{"formula": "HfTi5N6", "sg": "C2/m", "xc": "MACE-MPA-0 (machine-learned potential)", "conventional cell volume (Z = 2) [Å³]": 239.2}
{"formula": "Cu2ZnGeSTe3", "sg": "Cm", "xc": "MACE-MPA-0 (machine-learned potential)", "unit cell volume [Å³]": 413.2, "number of formula units Z": 2}
{"formula": "MnSnSb2O8", "sg": "C2/m", "xc": "PBE", "unit cell volume [Å³]": 351.6, "number of formula units Z": 2, "volume per atom [Å³]": 14.65}
{"formula": "CsLiFeS2", "sg": "Cmme", "xc": "r2SCAN", "cell volume V [Å³]": 467.2, "number of formula units Z": 4}
{"formula": "In3Ga2PAs4", "sg": "Imm2", "xc": "r2SCAN", "conventional cell volume [Å³]": 510.5, "number of formula units Z": 2}
{"formula": "LiMg4B3N6", "sg": "Im-3m", "xc": "PBE", "conventional cell volume (28 atoms) [Å³]": 297.4}
{"formula": "Y3Rh4Zn", "sg": "R-3m", "xc": "r2SCAN", "cell volume V (hexagonal axes, 24 atoms) [Å³]": 436.3}
{"formula": "Hg3STe2", "sg": "Cmc21", "xc": "vdW-DF-C09", "volume of the unit cell [Å³]": 759.3, "number of atoms in the cell": 24}
{"formula": "LiGdCu8Cd2Sn4Se4S12", "sg": "Pm", "xc": "r2SCAN", "volume of the conventional unit cell [Å³]": 695.4, "number of atoms in the cell": 32, "volume per atom [Å³]": 21.73}
{"formula": "MgRu2CoC", "sg": "P4/mmm", "xc": "PBEsol", "unit cell volume [Å³]": 60.21, "number of atoms in the cell": 5}
{"formula": "Ti2V2W3", "sg": "R-3m", "xc": "SevenNet-0 (machine-learned potential)", "volume of the unit cell (hexagonal axes, Z = 3) [Å³]": 324.0, "volume per atom [Å³]": 15.43}
{"formula": "AgCl", "sg": "F-43m", "xc": "LDA", "cell volume [Å³]": 191.7, "number of atoms in the cell": 8}
{"formula": "C20H13IO2S", "sg": "P-1", "xc": "r2SCAN+rVV10", "volume of the unit cell [Å³]": 807.3, "number of formula units Z": 2}
{"formula": "CaLaIrZn", "sg": "Amm2", "xc": "r2SCAN+SOC", "volume of the unit cell [Å³]": 196.8, "number of atoms in the cell": 8}
{"formula": "Cs2BaSn2Te4", "sg": "C2/m", "xc": "optB88-vdW", "unit cell volume [Å³]": 779.3, "number of formula units Z": 2, "volume per atom [Å³]": 43.30}
{"formula": "BaRuF6", "sg": "R-3m", "xc": "SevenNet-0 (machine-learned potential)", "unit-cell volume (hexagonal axes, Z = 3) [Å³]": 369.3}
{"formula": "Ag6RuCl12", "sg": "R-3", "xc": "r2SCAN+rVV10", "unit-cell volume (hexagonal axes) [Å³]": 1285, "number of atoms in the cell": 57}
{"formula": "silicon carbide", "sg": "P3m1", "xc": "PET-MAD-S 1.6 (machine-learned potential)", "cell volume V (Z = 5) [Å³]": 103.5}
{"formula": "SrHfO3", "sg": "Pnma", "xc": "r2SCAN0", "unit cell volume (Z = 4) [Å³]": 270.0, "volume per atom [Å³]": 13.50}
{"formula": "SrCaFe2O5", "sg": "C2", "xc": "r2SCAN+U", "volume of the conventional unit cell (36 atoms) [Å³]": 468.0}
{"formula": "K2PbHfTe4", "sg": "P2/m", "xc": "HSE06", "conventional cell volume (8 atoms) [Å³]": 283.0}
{"formula": "YCoGe2", "sg": "Cmcm", "xc": "r2SCAN", "conventional cell volume [Å³]": 280.2, "number of formula units Z": 4}
{"formula": "Cs4H3Br", "sg": "Pmmm", "xc": "HSE06", "unit-cell volume [Å³]": 308.5, "number of formula units Z": 1}
{"formula": "TlCuZrS3", "sg": "Cmcm", "xc": "HSE06", "volume of the conventional unit cell [Å³]": 525.6, "number of atoms in the cell": 24}
{"formula": "PdAu3Sn6", "sg": "P3m1", "xc": "r2SCAN", "volume of the conventional unit cell (10 atoms) [Å³]": 236.1, "volume per atom [Å³]": 23.61}
{"formula": "ZrGeSi2O8", "sg": "Imm2", "xc": "r2SCAN", "conventional cell volume [Å³]": 227.8, "number of formula units Z": 2, "volume per atom [Å³]": 9.491}
{"formula": "AlGeS3", "sg": "P-31m", "xc": "vdW-DF3-opt2", "cell volume (10 atoms) [Å³]": 201.7}
{"formula": "Ca6La6O3(BO3)8", "sg": "P-62m", "xc": "r2SCAN", "volume of the conventional unit cell [Å³]": 581.9, "number of formula units Z": 1, "volume per atom [Å³]": 12.38}
{"formula": "Ba4HfZr3S12", "sg": "P-1", "xc": "r2SCAN", "unit-cell volume (20 atoms) [Å³]": 499.8}
{"formula": "Ag2Ga2TeS3", "sg": "C2", "xc": "r2SCAN+rVV10", "cell volume [Å³]": 371.2, "number of formula units Z": 2}
{"formula": "Nb4MoNi", "sg": "P4/mmm", "xc": "PBEsol", "cell volume (6 atoms) [Å³]": 95.88}
{"formula": "Cd3InTa2Pd18", "sg": "I4mm", "xc": "HSE06", "unit cell volume [Å³]": 755.7, "number of formula units Z": 2, "volume per atom [Å³]": 15.74}